Computed values

Calculations on VFeAlC in P-3m1, trigonal with r2SCAN meta-GGA yield an ω_p of 3.07 eV, an rms electron group velocity at E_F of 2.79 ×10⁵ m/s, a figure of merit ρ_0λ of 15.9 ×10⁻¹⁶ Ω m², a smallest principal plasma frequency of 0.52 eV, a maximum plasma frequency of 3.74 eV and a resistivity scaling figure of merit ρλ for the best axis of 10.7 ×10⁻¹⁶ Ω m².

Calculations on PdCu8 in I4/mmm with r2SCAN meta-GGA yield an ω_p of 6.97 eV, an rms electron group velocity at E_F of 9.14 ×10⁵ m/s, a figure of merit ρ_0λ of 9.67 ×10⁻¹⁶ Ω m², a smallest principal plasma frequency of 6.39 eV, a maximum plasma frequency of 7.24 eV and a resistivity scaling figure of merit ρλ for the best axis of 9.05 ×10⁻¹⁶ Ω m².

Calculations on ZnHf6N3 in P2_1/m, monoclinic with r2SCAN meta-GGA yield an ω_p of 2.36 eV, an rms electron group velocity at E_F of 2.65 ×10⁵ m/s, a figure of merit ρ_0λ of 25.6 ×10⁻¹⁶ Ω m², a smallest principal plasma frequency of 1.76 eV, a maximum plasma frequency of 3.04 eV and a resistivity scaling figure of merit ρλ for the best axis of 16.1 ×10⁻¹⁶ Ω m².

Calculations on NbFeNiAl in F-43m, cubic with r2SCAN meta-GGA yield an ω_p of 1.73 eV, an rms electron group velocity at E_F of 2.87 ×10⁵ m/s, a figure of merit ρ_0λ of 49.0 ×10⁻¹⁶ Ω m² and a spin polarisation of the current of 100 %.